First-principles data

Compound	Symmetry	Theory	Unit cell volume [Å³]	Number of formula units Z
monoclinic TaHf3Se6Te2	P2/m	rVV10	316.6	1